DFT results

PET-OMAD-S (machine-learned potential) gives Ca₂S₆SnZr (No. 14) a Voigt–Reuss–Hill shear modulus of 30.31 GPa, a Hill-averaged Young's modulus of 78.90 GPa, a ν (Hill average) of 0.301, a speed of sound (longitudinal, polycrystalline) of 5.360 km/s, a S-wave velocity of the polycrystalline material of 2.858 km/s and an elastic-constant Debye temperature TD of 341.4 K. PET-MAD-S 1.6 (machine-learned potential) gives AlN₃Sc₂ (No. 11) a Voigt–Reuss–Hill shear modulus of 162.8 GPa, a Hill-averaged Young's modulus of 388.2 GPa, a ν (Hill average) of 0.193, a speed of sound (longitudinal, polycrystalline) of 10.00 km/s, a S-wave velocity of the polycrystalline material of 6.171 km/s and an elastic-constant Debye temperature TD of 931.8 K. r2SCAN predicts that As₄CdGa₂Sn (No. 121) has a Voigt–Reuss–Hill shear modulus of 34.31 GPa, a Hill-averaged Young's modulus of 87.07 GPa, a second-order elastic constant C11 of 93.22 GPa, a second-order elastic constant C12 of 47.20 GPa and a second-order elastic constant C13 of 47.37 GPa. SevenNet-l3i5 (machine-learned potential) gives In4Br3Cl (Cm) a Voigt–Reuss–Hill shear modulus of 3.41 GPa, a Hill-averaged Young's modulus of 8.81 GPa, a highest phonon frequency at q = 0 for the cell used in the calculation of 115.3 1/cm, an alloy formation enthalpy from the Cmcm parent compounds InCl and InBr of 1.063 meV/atom, a ν (Hill average) of 0.293 and a speed of sound (longitudinal, polycrystalline) of 1.608 km/s.